Simulation summary

When Rb2Sb2Se3S [P1, triclinic] is calculated with r2SCAN+rVV10, the bulk modulus (K) is 13.2 GPa. We ran r2SCAN+U on VZr9O20 [P1, triclinic] and found that its bulk modulus (K) is 126 GPa. When Bi2LaO4I [P4/mmm, tetragonal] is calculated with r2SCAN, the bulk modulus (K) is 60.4 GPa. When Sn3As4 [P-43m, cubic] is calculated with r2SCAN+rVV10, the bulk modulus (K) is 44.9 GPa. When monoclinic GeAs [C2/m] is calculated with r2SCAN+rVV10, the bulk modulus (K) is 23.4 GPa. When Cu4Pt5Pd [P4/mmm, tetragonal] is calculated with r2SCAN, the bulk modulus (K) is 215 GPa. We ran r2SCAN on Sc3AsO7 [C222_1, orthorhombic] and found that its bulk modulus (K) is 184 GPa. When cubic potassium cesium antimonide is calculated with r2SCAN+rVV10, the bulk modulus (K) is 15.9 GPa. When Cu3LaBa2O6 [P4/mmm, tetragonal] is calculated with r2SCAN, the bulk modulus (K) is 96.4 GPa. We ran r2SCAN on Zn2Pt4Rh3 [C2/m, monoclinic] and found that its bulk modulus (K) is 230 GPa. We ran r2SCAN on Ta3YO9 [P1, triclinic] and found that its bulk modulus (K) is 163 GPa. When Y4CaSi3O13 [P6_3, hexagonal] is calculated with r2SCAN, the bulk modulus (K) is 137 GPa. We ran r2SCAN on GaCu3Ca2Sr2O9 [Ima2, orthorhombic] and found that its bulk modulus (K) is 123 GPa. We ran r2SCAN on InTi3N [Cmmm, orthorhombic] and found that its bulk modulus (K) is 136 GPa. When SnBi2O5 [Pnma, orthorhombic] is calculated with r2SCAN, the bulk modulus (K) is 52.9 GPa.